Computed values

At the r2SCAN level, the (100) surface of LiGaSiSe4 (space group I222) shows a surface energy per unit area of 0.06 J m⁻².
At the r2SCAN level, Al₂AuMn (space group P4/mmm, no. 123) shows a resistivity–mean free path product along the worst axis of 16.1 ×10⁻¹⁶ Ω m².
At the r2SCAN level, Ni₄MnCa₂Ge₃ (space group P4̄m2, no. 115) shows a volume scaling exponent of the magnetic moment of 0.48 and a modulus of hydrostatic compression of 103 GPa.
According to r²SCAN+D4, indium monobromide (InBr) (space group Cmcm, no. 63) has a formation energy of -0.76 eV per atom. In experiments on InBr (Cmcm), the formation enthalpy is -41.9 kcal/mol (298 K).